Calculated properties

We ran r²SCAN+rVV10 on Rb2SbBrCl4 (P1) and found that its unit-cell volume is 252.7 Å³ and its number of atoms in the cell is 8.

We ran DFT-PBEsol on beta-quartz silicon dioxide and found that its unit cell volume (9 atoms) is 124.7 Å³ and its volume per atom is 13.86 Å³.

When CuBaAsF (P4/nmm) is calculated with r²SCAN+D3(BJ)-ATM, the volume of the conventional unit cell is 161.1 Å³ and the number of atoms in the cell is 8.

We ran r²SCANh on lawrencite (iron(II) chloride) (R-3m) and found that its conventional cell volume (hexagonal axes, Z = 3) is 203.3 Å³.

When NiCo3Fe6 (Amm2) is calculated with EAM (force field), the unit cell volume (20 atoms) is 229.2 Å³.

We ran PET-MAD-S 1.6 (machine-learned potential) on ordered In0.5Ga0.5N (R3m) and found that its cell volume V (hexagonal axes, 12 atoms) is 161.5 Å³ and its volume per atom is 13.46 Å³.

We ran DFT-PBE on Ag2BC2 (I4/mmm) and found that its cell volume V is 131.6 Å³ and its number of atoms in the cell is 10.

When Ag3TlCl2F6 (C2/m) is calculated with DFT-r2SCAN, the volume of the unit cell (Z = 2) is 417.1 Å³ and the volume per atom is 17.38 Å³.

When Cu4CsS3 (P4/mmm) is calculated with DFT-r2SCAN, the unit-cell volume is 151.0 Å³, the number of formula units Z is 1 and the volume per atom is 18.87 Å³.

We ran PET-OMAD-S (machine-learned potential) on HgCu2GeSe2Te2 (Fmm2) and found that its cell volume V is 812.1 Å³ and its number of formula units Z is 4.

We ran r²SCAN+rVV10 on ZrWMoO8 (P3m1) and found that its cell volume V is 167.2 Å³ and its number of atoms in the cell is 11.

When La2ScNi2 (P4/mbm) is calculated with DFT-r2SCAN, the cell volume V is 226.0 Å³, the number of formula units Z is 2 and the volume per atom is 22.60 Å³.

We ran r²SCAN+D3(BJ) on Ga3InTeSe3 (Cm) and found that its unit cell volume is 439.6 Å³, its number of formula units Z is 2 and its volume per atom is 27.47 Å³.

When CoFe (Amm2) is calculated with HISS (remark: doubtful: it relaxed to a cell whose proportions differ from the given one's by over 8%), the cell volume V is 154.8 Å³, the number of formula units Z is 6 and the volume per atom is 12.90 Å³.

We ran DFT-r2SCAN on Fe2Co3Pd (P4mm) and found that its unit-cell volume is 72.42 Å³, its number of atoms in the cell is 6 and its volume per atom is 12.07 Å³.

When Cd3Hg2SSe4 (Imm2) is calculated with r²SCANh, the volume of the conventional unit cell is 563.5 Å³ and the number of formula units Z is 2.